TaW3 (P4/mmm), neutral vacancy on the tungsten sublattice, 2e site (0, 0.5, 0.5), under W-rich conditions; r2SCAN; E_f (unrelaxed): 4.17 eV; change in net magnetisation: 0.0 μ_B
TlScF4 (C2/c), neutral F vacancy, site 8f at 0.11 0.38 0.93, F-rich; r2SCAN; E_f (unrelaxed): 6.06 eV; change in net magnetisation: 1 μ_B
BaAl4O7 (Pnma), neutral O vacancy, site 4c at 0.34 0.25 0.71, O-rich; r2SCAN; E_f (unrelaxed): 6.68 eV; change in net magnetisation: 0.0 μ_B
B2C2Mg (Cmce), neutral vacancy on the carbon sublattice, 8f (0, 0.08, 0.77), under carbon-rich growth conditions; r2SCAN; E_f (unrelaxed): 4.31 eV; change in net magnetisation: 0.0 μ_B
Ni5Th (P6/mmm), neutral vacancy on the nickel sublattice, Wyckoff position 2c at (1/3, 2/3, 0), Ni-rich limit; r2SCAN; E_f (unrelaxed): 1.16 eV; change in net magnetisation: -0.5 μ_B
PZT 50/50 (Pb2ZrTiO6) (P4mm), neutral vacancy on the zirconium sublattice, Zr-rich chemical potentials; r2SCAN; E_f (unrelaxed): 18.15 eV
tricalcium disilicate (Ca3Si2O7) (P2_1/c), neutral vacancy on the calcium sublattice, 4e site (0.29, 0.56, 0.01), under Ca-rich conditions; r2SCAN; E_f (unrelaxed): 11.29 eV
3R delafossite CuO2Y, neutral vacancy on the copper sublattice, Cu-rich chemical potentials; r2SCAN; E_f (unrelaxed): 2.22 eV; change in net magnetisation: 1 μ_B
B2CrNb2 (P4/mbm), neutral vacancy on the chromium sublattice, Cr-rich chemical potentials; r2SCAN; E_f (unrelaxed): 2.36 eV; change in net magnetisation: -0.6 μ_B
Ag3CuIn4Te8 (P-4), neutral vacancy on the tellurium sublattice, 4h site at (0.24, 0.25, 0.13), Te-rich conditions; r²SCAN+rVV10; E_f (unrelaxed): 3.17 eV; change in net magnetisation: 0.0 μ_B
Sc2SeSi (Cmcm), neutral vacancy on the scandium sublattice, 4c site (0, 0.33, 0.25), under Sc-rich conditions; r2SCAN; E_f (unrelaxed): 1.90 eV; change in net magnetisation: 0.0 μ_B
Ni2VGa (Fm-3m), neutral Ni vacancy, Ni-rich; r2SCAN; E_f (unrelaxed): 1.05 eV; change in net magnetisation: 0.0 μ_B
magnesium pyrosulfate (MgS2O7) (P-1), neutral vacancy on the magnesium sublattice, 1h site at (0.5, 0.5, 0.5), Mg-rich conditions; r2SCAN; E_f (unrelaxed): 11.57 eV; change in net magnetisation: 2 μ_B
NiCo4VS8 (R3m), neutral V vacancy, V-rich; r2SCAN; E_f (unrelaxed): 5.09 eV
CuF6Pt (P-1), neutral vacancy on the copper sublattice, lattice site 1a (0 0 0), μ_Cu at the Cu-rich limit; r2SCAN; E_f (unrelaxed): 5.19 eV; change in net magnetisation: 1 μ_B
ordered TiGe1.5Si0.5 (C222_1), neutral vacancy on the germanium sublattice, 8c site (0.24, 0.17, 0.5), under Ge-rich conditions; r2SCAN; E_f (unrelaxed): 1.98 eV; change in net magnetisation: 0.0 μ_B
Ag3O4Ta (C2/c), neutral vacancy on the tantalum sublattice, Ta-rich chemical potentials; r2SCAN; E_f (unrelaxed): 15.78 eV; change in net magnetisation: 1 μ_B
V2CP MAX phase (P63/mmc), neutral V vacancy, V-rich; r2SCAN; E_f (unrelaxed): 3.92 eV; change in net magnetisation: 0.0 μ_B
Al5BO9 (Cmc2_1), neutral vacancy on the aluminum sublattice, lattice site 4a (0 0.06 0.0), μ_Al at the Al-rich limit; r2SCAN; E_f (unrelaxed): 14.57 eV; change in net magnetisation: 1 μ_B
La5Si3 (I4/mcm), neutral vacancy on the lanthanum sublattice, 4c site (0, 0, 0), under La-rich conditions; r2SCAN; E_f (unrelaxed): 1.46 eV; change in net magnetisation: -4.1 μ_B
BaMgO8Si2Sr2 (P-3m1), neutral vacancy on the strontium sublattice, Sr-rich chemical potentials; r2SCAN; E_f (unrelaxed): 10.63 eV; change in net magnetisation: 1.9 μ_B
Mg3BN3 (P63/mmc), neutral B vacancy, B-rich; r2SCAN; E_f (unrelaxed): 8.14 eV; change in net magnetisation: 1 μ_B
stannite-type CuGaS4Zn2, neutral vacancy on the zinc sublattice, Zn-rich chemical potentials; r2SCAN; E_f (unrelaxed): 3.37 eV
Ni3Sn4U3 (I-43d), neutral vacancy on the uranium sublattice, U-rich chemical potentials; r2SCAN; E_f (unrelaxed): 3.44 eV; change in net magnetisation: 2.3 μ_B